Within r2SCAN+D3(BJ), Br₂H₂OSZr₂ (space group Pm) is found to have a cell volume of 137.0 Å³ and a number of atoms in the cell of 8.
Within PBEsol, GeSi (space group I4̄m2) is found to have a unit cell volume of 257.4 Å³ and a number of formula units Z of 6.
Rb2ReO2F4 (space group Cmc21) was studied in r2SCAN, where its unit cell volume (36 atoms) equals 603.7 Å³ and its volume per atom equals 16.77 Å³.
Within r2SCAN, gallium aluminum arsenide (Ga₂Al₃As₅) (space group R3m) is found to have a conventional cell volume (hexagonal axes) of 684.6 Å³, a number of formula units Z of 3 and a volume per atom of 22.82 Å³.
Within r2SCAN+rVV10, zinc indium selenide (space group P3m1) is found to have a unit cell volume (Z = 1) of 182.5 Å³ and a volume per atom of 26.07 Å³.
ruthenium tungsten oxide (RuWO₅) (space group Amm2) was studied in PBEsol, where its cell volume V (Z = 2) equals 179.4 Å³.
Within MACE-MPA-0 (machine-learned potential), GeHfO4 (space group P-421m) is found to have a cell volume of 133.5 Å³ and a number of atoms in the cell of 12.
Mg2SiGeSe6 (space group R3) was studied in rMS-RPBEl, where its unit-cell volume (hexagonal axes, 30 atoms) equals 670.5 Å³.